First-principles data

crystal, space group, theory, remark, net spin moment [μB/atom]
monoclinic Eu2 Hf1 O4, "P21/c, #14", DFT-PBE, -, 2.00
BF3, R-3c, r2SCAN+D4, -, 0.00
hexagonal Ga1 Hf1 Ni1, "P-62m, #189", DFT-PBE, -, 0.00
monoclinic As2 Nb1 Rh2 Sc1, "P21/m, #11", DFT-PBEsol, -, 0.00
orthorhombic Ni3 Pt2 Th1, "Cmmm, #65", DFT-r2SCAN, -, 0.21
hexagonal Ni1 P1 Sr1, "P-6m2, #187", DFT-r2SCAN, -, 0.00
monoclinic Lu1 O6 Ta1 Ti1, "P21, #4", DFT-PBE, -, 0.00
orthorhombic strontium bromide (SrBr2), "Pca21, #29", DFT-r2SCAN, -, 0.00
CaC2-type LuC2, I4/mmm, r2SCAN+rVV10, -, 0.00
monoclinic manganic phosphate (MnPO4), "P21/c, #14", r2SCAN+U+rVV10, -, 0.00
hexagonal Au5 La1, "P6/mmm, #191", DFT-r2SCAN, -, 0.00
orthorhombic Co1 Cs1 O2, "P212121, #19", PBE+U, -, 0.00
tetragonal Br2 Mn9 O8, "P-4m2, #115", r2SCAN+U, the magnetic order is undecided, 0.26
orthorhombic Ag1 K2 P1, "Cmcm, #63", DFT-r2SCAN, -, 0.00
tetragonal Nb1 O6 Re1, "P4, #75", r2SCAN+U, -, 0.00
tetragonal K2Sr(OH)2Se·6H2O, "P4mm, #99", r2SCAN+rVV10, -, 0.00
orthorhombic Ga1 Pd2 Th1, "Pnma, #62", DFT-r2SCAN, -, 0.00
monoclinic F7 Mo1 Tc1, "C2, #5", r2SCAN+U, -, 0.00
orthorhombic Ba1 Pd2 Si1, "Cmcm, #63", DFT-r2SCAN, -, 0.00
rhombohedral Br2 Cu1 Na1, "R-3m, #166", DFT-PBE, -, 0.00
RbAlSe2, I-42d, r2SCAN+rVV10, -, 0.00
cubic gadolinium disilicide (GdSi2), "Fd-3m, #227", DFT-r2SCAN, -, 2.47
orthorhombic H1 Ir1 Sc1, "Pmma, #51", DFT-r2SCAN, -, 0.00
Ca3Mn2CoSi3, C2/m, DFT-r2SCAN, -, 0.00